Compound	Symmetry	Functional	Result
Ru5Si3	Pbam, #55	r2SCAN	dω/dP of the highest-frequency phonon 2.5 cm-1/GPa; −d ln ω_max/d ln V 1.54; minimum of −∂ln ωi/∂ln V over modes with ωi ≥ 50 cm-1 -0.6; B0 261 GPa
Cs2Gd6N2Te7	C2/m, #12	r2SCAN+rVV10	dω/dP of the highest-frequency phonon 3.8 cm-1/GPa; −d ln ω_max/d ln V 0.24; minimum of −∂ln ωi/∂ln V over modes with ωi ≥ 50 cm-1 0.23; B0 34 GPa
SrZnSbF	P4/nmm, #129	r2SCAN	dω/dP of the highest-frequency phonon 7.0 cm-1/GPa; −d ln ω_max/d ln V 1.35; minimum of −∂ln ωi/∂ln V over modes with ωi ≥ 50 cm-1 0.9; B0 50 GPa
Ba5Bi3F	I4/mcm, #140	r2SCAN+rVV10	dω/dP of the highest-frequency phonon 11.4 cm-1/GPa; −d ln ω_max/d ln V 1.35; minimum of −∂ln ωi/∂ln V over modes with ωi ≥ 50 cm-1 0.2; B0 28 GPa
Sb2O(SO4)2	P41212	r2SCAN	dω/dP of the highest-frequency phonon -30.7 cm-1/GPa; −d ln ω_max/d ln V -0.44; B0 17 GPa
Ag2ZnSiO4	Pc, #7	r2SCAN	dω/dP of the highest-frequency phonon 6.4 cm-1/GPa; −d ln ω_max/d ln V 0.76; minimum of −∂ln ωi/∂ln V over modes with ωi ≥ 50 cm-1 -0.1; B0 109 GPa
Pt3Bi2S2	I213, #199	r2SCAN	dω/dP of the highest-frequency phonon 2.8 cm-1/GPa; −d ln ω_max/d ln V 0.64; minimum of −∂ln ωi/∂ln V over modes with ωi ≥ 50 cm-1 0.3; B0 81 GPa
A15 Nb3Bi	-	r2SCAN	dω/dP of the highest-frequency phonon 3.5 cm-1/GPa; −d ln ω_max/d ln V 2.83; minimum of −∂ln ωi/∂ln V over modes with ωi ≥ 50 cm-1 1.4; B0 168 GPa
CoNi7	P-6m2, #187	r2SCAN	dω/dP of the highest-frequency phonon 3.3 cm-1/GPa; −d ln ω_max/d ln V 2.50; minimum of −∂ln ωi/∂ln V over modes with ωi ≥ 50 cm-1 1.6; B0 221 GPa
Fe3Co	P4/mmm, #123	r2SCAN	dω/dP of the highest-frequency phonon 3.4 cm-1/GPa; −d ln ω_max/d ln V 2.03; minimum of −∂ln ωi/∂ln V over modes with ωi ≥ 50 cm-1 1.27; B0 193 GPa